First-principles data

[PBEsol] trigonal CoFeMn (#156): magnetic moment = 0.18 μB per formula unit